Mg8In3Ga2 (space group Cmmm) by r2SCAN => interband ε2 (3 eV) 14, interband ε2 (5 eV) 2.1
BaPdIn3 (space group I4mm) by r2SCAN => interband ε2 (0.5 eV) 32, interband ε2 (0.75 eV) 32, interband ε2 (1 eV) 40, interband ε2 (1.25 eV) 32, interband ε2 (1.5 eV) 28, interband ε2 (2 eV) 11